DFT results

crystal & space group & system & observed & functional & remark & result \\
\hline
monoclinic tin(II) metaphosphate & C2/c & - & - & r2SCAN & - & mean Bader atomic volume of tin 22.2 Å³; mean Bader atomic volume of phosphorus 2.9 Å³; mean Bader atomic volume of oxygen 17.6 Å³ \\
orthorhombic KCuThS$_{3}$ & Cmcm & (130) surface plane & - & r2SCAN & - & surface energy 0.48 J m-2 \\
trigonal InGaThCl$_{6}$ & P-31c & - & - & r²SCAN+rVV10 & - & closest Th–Cl contact distance 2.69 angstrom; closest Ga–Cl contact distance 2.97 angstrom; closest In–Cl contact distance 3.14 angstrom \\
hexagonal InGa$_{3}$Se$_{4}$ & P6$_{3}$mc & at 300 K & - & r²SCAN+rVV10 & - & intragranular κ$_{lat}$ along the a axis (grain size 100 nm) 8.9 W/mK; single-grain lattice thermal conductivity κ$_{l}$ (b axis, 100 nm grain) 8.9 W/mK; intragranular κ$_{lat}$ along the c axis (grain size 100 nm) 0.31 W/mK \\
rhombohedral KInC$_{2}$O$_{6}$ & R-3 & -0.8% biaxial strain in the (0001) plane & - & PBEsol & - & E(ε) − E(0) 0.590 meV/atom; half-trace of the in-plane stress tensor (compression negative) -0.897 GPa \\
MgHfPt4Zn2 & P4/mmm & - & - & r2SCAN & - & hyperbolic bandwidth 0.00 eV; average imaginary part of the interband relative permittivity (800–2500 nm) 28 \\
tetragonal La$_{3}$Ta$_{2}$As$_{2}$N$_{4}$ & I4/mmm & - & - & r2SCAN & - & atomic volume 17.8 A^3/atom \\
cubic YbPt & Pm-3m & +2.4% biaxial strain in the (111) plane, other dimensions held & - & r2SCAN & doubtful & Fermi velocity averaged over the Fermi surface 0.337 10⁵ m/s \\
monoclinic CaZnTi$_{2}$O$_{6}$ & C2/c & - & - & HSE06 & - & theoretical bandgap energy 5.15 eV \\
trigonal Nd$_{3}$ON$_{2}$ & P-3m1 & (01-13) surface plane & - & r2SCAN & may be polar & surface energy 0.93 J m-2 \\
trigonal Rh$_{2}$NiIn$_{3}$ & P-3m1 & (10-10) surface plane, 11.6 Å film & - & HSE06 & - & D(E) averaged from about 0.2 eV below to about 0.2 eV above E$_{F}$ 0.380 states/eV per atom \\
wurtzite gallium antimonide & - & - & - & HSE06 + SOC & - & S (undoped, τ ∝ 1/DOS, 300 K) -190 μV/K; S (undoped, τ ∝ 1/DOS, 600 K) -294 μV/K; S (undoped, τ ∝ 1/DOS, 900 K) -226 μV/K \\
epsilon-indium monoselenide & P-6m2 & boron substituting for selenium (site 2 of 2), 1 in 16 & - & r²SCAN+rVV10 & - & net spin magnetization integrated over the cell 1 Bohr magnetons; largest local magnetic moment (spin contribution) 0.301 Bohr magnetons \\
Mg2Cd2TeSe3 & C2 & - & - & the RPA on a reaction (on r²SCAN's orbitals) & - & reaction energy ΔE$_{r}$ for liberating Se(s) at the RPA level 1.13 eV per Se atom \\
HfSe$_{2}$(0001)/Ag$_{3}$PS$_{4}$(010) junction & - & - & - & r²SCAN+rVV10 & - & W$_{sep}$ 0.28 J m-2; smallest cross-interface atomic separation 3.38 angstrom; potential step due to the interface dipole -0.27 eV \\
rhombohedral trinickel diselenide & - & - & - & r2SCAN & metallic, and in good metals electrons carry most of the heat & electronic thermal conductivity κ$_{e}$ at room temperature estimated using the Wiedemann-Franz law 44 W/mK; B/G ratio 2.18; longitudinal speed of sound 5.03 km s⁻¹; transverse wave speed c$_{T}$ 2.68 km s⁻¹; Debye-averaged speed of sound 3.00 km s⁻¹; Debye temp. 363 K; glass limit of κ$_{lat}$ 0.96 W/mK \\
La3GeN & Pm-3m & - & - & PBEsol & - & a 4.963 angstrom; density 6.836 g/cc; average nearest-neighbor distance 2.687 angstrom \\
orthorhombic HgNiF$_{2}$ & Fdd2 & - & - & r²SCAN+U & - & c-axis electron effective mass 1.1 m_0; electron mass parallel to the b-axis 1.6 m_0; electron mass parallel to the a-axis 1.6 m_0 \\
monoclinic ScTi$_{2}$Pt$_{3}$ & P2/m & - & - & r2SCAN & - & mean Bader atomic volume of scandium 9.8 Å³; mean Bader atomic volume of titanium 9.9 Å³; mean Bader atomic volume of platinum 22.4 Å³ \\
cubic Sr$_{4}$CrTa$_{3}$O$_{12}$ & Im-3m & - & - & r²SCAN+U & - & chromium 3d occupation number per atom 4.2; occupied Cr 3d band center relative to the Fermi level -4.80 eV; tantalum 5d occupation number per atom 2.7; occupied Ta 5d band center relative to the Fermi level -6.80 eV; oxygen 2p occupation number per atom 5.1; occupied O 2p band center relative to the Fermi level -6.46 eV \\
Mg6Zn7 & R-3m & - & - & r2SCAN & - & L* value 93; a* value 0.00; b* (CIELAB color) 0.00; chroma C* 0.00 \\
orthorhombic Ga$_{2}$STe$_{2}$ & Imm2 & - & - & HSE06 & - & theoretical E$_{g}$^dir 2.422 eV \\
Pm-3m VIr3(100) on F-43m CdS(100) & - & - & - & r²SCAN+rVV10 & - & smallest cross-interface atomic separation 2.34 angstrom; potential step due to the interface dipole -1.14 eV \\
tetragonal NaZnP & P4/nmm & conduction-band electrons & - & HSE06 + SOC & - & thermoelectric power (TEP) at 900 K with doping of 1e+18 per cubic centimetre -576 μV/K; thermoelectric power (TEP) at 900 K with doping of 1e+19 per cubic centimetre -380 μV/K; thermoelectric power (TEP) at 900 K with doping of 1e+20 per cubic centimetre -204 μV/K; thermoelectric power (TEP) at 900 K with doping of 1e+21 per cubic centimetre -124 μV/K \\
HfCoIrZn & F-43m & - & - & r2SCAN & - & mean atoms-in-molecules (AIM) charge on Hf 1.68 e; mean atoms-in-molecules (AIM) charge on Co -0.29 e; mean atoms-in-molecules (AIM) charge on Ir -1.66 e; mean atoms-in-molecules (AIM) charge on Zn 0.27 e \\
monoclinic InGa$_{3}$O$_{6}$ & Cm & conduction-band electrons & - & HSE06 + SOC & - & thermoelectric power (TEP) at 900 K with doping of 1e+18 per cubic centimetre -467 μV/K; thermoelectric power (TEP) at 900 K with doping of 1e+19 per cubic centimetre -272 μV/K; thermoelectric power (TEP) at 900 K with doping of 1e+20 per cubic centimetre -106 μV/K \\
orthorhombic Cs$_{2}$Pd$_{3}$Po$_{4}$ & Fmmm & - & - & HSE06 & - & theoretical bandgap energy 0.63 eV \\
orthorhombic thallium triborate & P2$_{1}$2$_{1}$2$_{1}$ & - & - & r²SCAN+rVV10 & - & B$_{0}$ 34 GPa \\
hexagonal AgBiCdF$_{6}$ & P-6 & - & - & r2SCAN & - & effective mass of electrons in the (001) plane 1.5 m_0; c-axis electron effective mass 0.75 m_0 \\
Ca3Cu2V3O12 & Fddd & - & - & r²SCAN+U & - & log-log slope of magnetic moment versus volume -0.61 \\
cubic ScIrRh$_{6}$ & Fm-3m & - & - & r²SCAN+SOC & - & D(E) averaged from about 0.2 eV below to about 0.2 eV above E$_{F}$ 0.850 states/eV per atom \\
cubic silver orthophosphate & P-43n & - & a = 6 Å (cubic, H2_1 type) & rev-vdW-DF2 & - & a 6.038 angstrom \\